{"compound": "KBeAs", "space_group": "P4/nmm", "method": "a calculation of effective masses (r²SCAN on HSE06's structure, without spin-orbit coupling)", "mean hole mass [mₑ]": 0.40, "density-of-states mass of the electrons [mₑ]": 0.55, "electron mass in the lightest direction [mₑ]": 0.30, "electron mass in the heaviest direction [mₑ]": 0.65, "electrons' distance to the next band at their edge [eV]": 0.01, "density-of-states mass of the holes [mₑ]": 2.30}
{"compound": "CsHgCl3", "space_group": "I4/mcm", "method": "HSE06", "calculated least direct gap [eV]": 1.48}
{"compound": "YCoSn", "space_group": "Pnma", "method": "r2SCAN", "density [g/cm³]": 7.00, "energy above competing phases [meV/atom]": 66, "cohesive energy [eV/atom]": 4.54, "states at Fermi level [per eV per atom]": 0.53}
{"compound": "ZnTe", "space_group": "F-43m", "system": "2 GPa", "method": "HSE06@PBE", "calculated band gap [eV]": 2.4, "lab value": "ZnTe (F-43m) at ambient pressure: band gap = 2.26 eV (bulk)"}
{"compound": "Y2ON", "space_group": "R-3m", "method": "linear response in r²SCAN", "electron-phonon coupling λ": 0.43}
{"compound": "antiperovskite La3InN", "space_group": "Pm-3m", "method": "r2SCAN", "formation energy [eV per atom]": -1.0}
{"compound": "YScN2", "space_group": "P-4m2", "method": "PBEsol", "elastic constant C13 [GPa]": 122.1, "elastic constant C33 [GPa]": 143.5, "elastic constant C44 [GPa]": 56.54, "Poisson's ratio (Hill average)": 0.377, "longitudinal speed of sound in a polycrystal [km/s]": 6.518, "transverse speed of sound in a polycrystal [km/s]": 2.894}
{"compound": "LuWSe2Br3", "space_group": "P-3", "method": "r²SCAN+rVV10", "magnetic moment [μB per atom]": 0.0}
{"compound": "ordered Sc0.5Al0.5N", "space_group": "P3m1", "method": "HSEsol", "calculated smallest direct gap [eV]": 4.343}
{"compound": "Cs3Bi", "space_group": "P6_3/mmc", "method": "PBE", "density [g/cm³]": 4.13, "energy above competing phases [meV/atom]": -72, "cohesive energy [eV/atom]": 1.52, "states at Fermi level [per eV per atom]": 0.08, "lab value": "Cs3Bi (cubic, Fd-3m): density = 5.01 g/cm³ (calculated from crystal structure)"}
{"compound": "KSc(CO3)2", "space_group": "P-6", "method": "r²SCANh", "calculated band gap [eV]": 4.9}
{"compound": "BaGe7P12", "space_group": "R-3", "method": "r2SCAN", "magnetic moment [μB per atom]": 0.0}
{"compound": "LiMo3C2O2", "space_group": "P63/mmc", "method": "r2SCAN", "bulk modulus [GPa]": 239}
{"compound": "Pa3UN6", "space_group": "P2/m", "method": "PBE", "magnetic moment [μB per atom]": 0.0}
{"compound": "rock-salt AgCl", "space_group": "Fm-3m", "system": "neutral Cl vacancy, 32-atom cell, Ag-rich", "method": "PBEsol", "formation energy [eV]": 0.6}
{"compound": "LiMgAs", "space_group": "F-43m", "system": "5 GPa", "method": "GW (G0W0 from PBEsol)", "calculated smallest direct gap [eV]": 3.140}
{"compound": "(11-20)-oriented Mo3CrN4 surface", "space_group": "P-6m2", "system": "slab thickness = 4.2 Å", "method": "SevenNet-l3i5 (machine-learned potential)", "surface energy [J/m²]": 1.8}
{"compound": "CoSc(BO3)2", "space_group": "R-3", "method": "r²SCAN+rVV10", "density [g/cm³]": 4.17, "energy above competing phases [meV/atom]": 47, "cohesive energy [eV/atom]": 6.51}
{"compound": "MoAg2", "space_group": "Immm", "system": "cell parameters taken from MoPt2", "method": "PBEsol", "magnetic moment [μB per atom]": 0.2}
{"compound": "D022 TiAl3", "space_group": "I4/mmm", "method": "vdW-DF-C09", "volume [Å³ per atom]": 16}
{"compound": "Lu2OBrCl5", "space_group": "Cm", "system": "non-spin-polarized", "method": "rev-vdW-DF2", "density [g/cm³]": 4.29}
{"compound": "(100)-oriented InGa2As3 surface", "space_group": "Imm2", "system": "slab thickness = 8.1 Å", "method": "HSEsol", "calculated smallest direct gap [eV]": 1.754}
{"compound": "Ho2NiPt7", "space_group": "I4/mmm", "method": "r2SCAN", "density [g/cm³]": 17.94, "energy above competing phases [meV/atom]": 23, "states at Fermi level [per eV per atom]": 0.72}
{"compound": "B3 AlP", "system": "under biaxial strain of +2% in the (001) plane", "method": "PBEsol", "lowest optical phonon at the zone centre (negative if imaginary) [cm⁻¹]": 419.8, "mean lattice thermal conductivity at 300 K [W/(m K)]": 82.16, "lattice thermal conductivity across the c axis at 300 K [W/(m K)]": 84.71, "lattice thermal conductivity along the c axis at 300 K [W/(m K)]": 77.05, "mean lattice thermal conductivity at 300 K with a single isotope of each element [W/(m K)]": 82.16, "lab value": "unstrained AlP (F-43m): thermal conductivity = 0.9 W/(cm K) (300 K); unstrained AlP (zincblende, F-43m): thermal conductivity = 0.9 W/(cm K), thermal conductivity = 90 W/(m K) (298 K)"}
{"compound": "KBi", "space_group": "Pmma", "system": "wavelength: 1550, thickness: 10", "method": "r²SCAN, from the optical spectrum", "plasma energy of the free electrons [eV]": 2.90}
{"compound": "NaCuNb2S4", "space_group": "P-6m2", "method": "HSE06", "calculated band gap [eV]": 0.0}
{"compound": "ErPdTl", "space_group": "P-62m", "method": "PBE", "density [g/cm³]": 11.92, "energy above competing phases [meV/atom]": 25, "states at Fermi level [per eV per atom]": 0.82}
{"compound": "Lu4Nb3O12(AsO4)", "space_group": "C2", "method": "r2SCAN", "volume [Å³ per atom]": 12}
{"compound": "ordered Sc0.5In0.5N", "space_group": "P4/mmm", "system": "under biaxial strain of -3% in the (001) plane", "method": "PBEsol", "lowest optical phonon at the zone centre (negative if imaginary) [cm⁻¹]": 120.0}
{"compound": "LaNiIrAl5", "space_group": "Imm2", "method": "phonons alone in r²SCAN, at 300 K", "mean free path of electrons at 300 K in r2SCAN [nm]": 11.6}
{"compound": "Nb2PTe2", "space_group": "R-3m", "method": "r²SCAN+rVV10", "highest plasma frequency of any direction [eV]": 4.20, "difference between the highest and the lowest plasma frequency [eV]": 3.56}
{"compound": "La2RuH4", "space_group": "I4/mmm", "method": "r2SCAN", "formation energy [eV per atom]": -0.6}